Formula	Symmetry	Theory	Relative increase in electrical resistivity with temperature at room temperature [% per K]	Volume resistivity at 77 K [μΩ cm]	ρ_wire (8 nm, 300 K, best of three axes) [μΩ cm]	Current-weighted electron mean free path at room temperature [nm]	τ_Drude (300 K) [fs]	Electron thermal conductivity ke at room temperature (WF law) [W/(m K)]
C15 Rh₂Lu	Fd3̄m	r2SCAN	0.35	4.7	45	5.9	12	28
Pd2PtAg	Cmmm	r2SCAN	0.35	1.6	11	9.3	14	85
Y3Pd4	R-3	r2SCAN	0.34	7.1	61	8.1	17	22